First-principles data

NbV (Pm-3m) was studied in PET-OMAD-S (machine-learned potential), where its unit-cell volume equals 30.56 Å³ and its number of formula units Z equals 1.
Within PET-OMat-S (machine-learned potential), Pb₂CdTe₃ (lead cadmium telluride) (P-3m1) is found to have a unit-cell volume of 199.1 Å³, a number of formula units Z of 1 and a volume per atom of 33.18 Å³.
Within DFT-PBE, zinc-blende ZnSe is found to have a unit-cell volume (8 atoms) of 187.9 Å³.
Within LAK, Hf2CN (I41/amd) is found to have a unit-cell volume of 195.3 Å³ and a number of atoms in the cell of 16.
Zn3O2S (Cc) was studied in r²SCAN+rVV10, where its unit-cell volume equals 331.9 Å³ and its number of atoms in the cell equals 24.
SrCu₄P₂ (strontium copper phosphide) (R-3m) was studied in HISS, where its unit-cell volume (hexagonal axes, Z = 3) equals 333.5 Å³ and its volume per atom equals 15.88 Å³.
RuNiLaBaO₆ (Cm) was studied in r²SCAN+U, where its unit-cell volume (20 atoms) equals 252.0 Å³.
Within HSE06+D3, Cs2HgSn3S8 (P212121) is found to have a unit-cell volume of 1623 Å³ and a number of atoms in the cell of 56.
Within DFT-PBEsol, hcp Sc (P63/mmc) is found to have a unit-cell volume of 47.27 Å³ and a number of atoms in the cell of 2.
TiV₃Al₂C₂ (titanium vanadium aluminum carbide) (P3m1) was studied in DFT-r2SCAN, where its unit-cell volume equals 98.16 Å³, its number of formula units Z equals 1 and its volume per atom equals 12.27 Å³.
Ba3TiN3 (P63/m) was studied in DFT-r2SCAN, where its unit-cell volume equals 339.4 Å³ and its number of atoms in the cell equals 14.
C₁₁H₁₂N₄O (C2/c) was studied in r²SCAN+rVV10, where its unit-cell volume equals 982.2 Å³ and its number of formula units Z equals 4.